{"compound": "UPdGe", "space_group": "No. 62", "method": "r²SCAN", "formation enthalpy [eV atom⁻¹]": -0.66}
{"compound": "BeZr2SiTe2", "space_group": "No. 115", "method": "r²SCAN", "formation enthalpy [eV atom⁻¹]": -0.57}
{"compound": "Zr2Fe", "space_group": "No. 139", "method": "LDA", "formation enthalpy [eV atom⁻¹]": -0.16}
{"compound": "Ni2Pd2Si", "space_group": "Cmmm", "system": "1 + 1 superlattice", "method": "WC", "remark": "doubtful: it includes the strain energy of another functional's geometry", "formation enthalpy [eV atom⁻¹]": -0.28}